Q: What does r2SCAN+U give for CoF$_5$K$_2$ in Pmmm?
A: The unit cell volume (Z = 1) is 134.5 Å³.

Task: estimate the PET-OMat-S (machine-learned potential) result for S$_8$Ta$_5$ in C2/m.
Answer: cell volume V (Z = 2) 484.9 Å³

Task: estimate the DFT (PBE) result for Ag$_4$Pd in Ccce.
Answer: volume of the unit cell 387.8 Å³ and number of formula units Z 4

Q: What does PET-OMat-S (machine-learned potential) give for AgCo$_2$Hf in P4/mmm?
A: The cell volume V (4 atoms) is 57.43 Å³.

Q: What does r2SCAN+rVV10 give for AlTl₃Cl₆ in Cmc2₁?
A: The unit cell volume (40 atoms) is 1289 Å³ and the volume per atom is 32.22 Å³.

Task: estimate the DFT (PBEsol) result for zirconium monotelluride (ZrTe) in P4/nmm.
Answer: conventional cell volume 95.42 Å³ and number of formula units Z 2

Task: estimate the GFN1-xTB (tight binding) result for GaIn$_3$N$_4$ in Pm.
Answer: volume of the unit cell 257.3 Å³, number of formula units Z 2 and volume per atom 16.08 Å³

Task: estimate the DFT (r2SCAN) result for Ca$_2$Rh$_3$Sn$_5$ in Cmc2$_1$.
Answer: volume of the unit cell (40 atoms) 851.2 Å³

Task: estimate the PBE+D3(BJ) result for AuFPSb in P3m1.
Answer: volume of the conventional unit cell 167.0 Å³, number of atoms in the cell 8 and volume per atom 20.87 Å³

Task: estimate the PET-OMAD-S (machine-learned potential) result for STi$_2$ in P6$_3$/mmc.
Answer: volume of the conventional unit cell 92.90 Å³ and number of atoms in the cell 6

Task: estimate the HSE12s result for Co$_3$Ir$_5$Nb$_4$ in P2/m (remark: doubtful).
Answer: volume of the conventional unit cell (Z = 1) 181.8 Å³ and volume per atom 15.15 Å³

Task: estimate the DFT (r2SCAN) result for Ga$_2$SiY in P4/mmm.
Answer: unit cell volume (Z = 1) 75.16 Å³

Task: estimate the vdW-DF-cx result for W2Ti2S3Se5 in P3m1.
Answer: volume of the unit cell 240.5 Å³, number of formula units Z 1 and volume per atom 20.04 Å³

Task: estimate the PBE+D3(BJ) result for AlGa2As3 in I-4m2.
Answer: unit cell volume (12 atoms) 276.6 Å³

Task: estimate the MACE-MPA-0 (machine-learned potential) result for CdPb$_2$S$_3$ in Immm.
Answer: cell volume 299.7 Å³ and number of formula units Z 2

Task: estimate the DFT (r2SCAN) result for Ga$_9$Ir$_2$Sr$_3$ in Immm.
Answer: conventional cell volume 572.0 Å³, number of formula units Z 2 and volume per atom 20.43 Å³